Calculated properties

SrCu$_2$O$_3$ [Cmmm] by DFT-r2SCAN => average electron effective mass 3.00 m_e
SrCl$_2$·2H$_2$O [C2/c] by r²SCAN+rVV10 => average electron effective mass 0.41 m_e
Ra$_3$Si$_6$O$_{12}$N$_2$ [P-3] by DFT-r2SCAN => average electron effective mass 0.42 m_e
CsTlSc2S4 [P-6m2] by DFT-r2SCAN => average electron effective mass 0.90 m_e
Nd$_3$O$_3$(PO$_4$) [C2/m] by DFT-r2SCAN => average electron effective mass 0.79 m_e
Cu$_2$InAlS$_2$Te$_2$ [P1] by DFT-r2SCAN => average electron effective mass 0.15 m_e
Al4Se3S [P3m1] by DFT (LDA) => average electron effective mass 0.64 m_e
Na4CdTeO6 [C2] by DFT-r2SCAN => average electron effective mass 0.39 m_e